r2SCAN predicts that RbK2NaRu2O8 in P21/c has a relative mass loss Δm/m_0 for the first O2 release step of 1.0 %.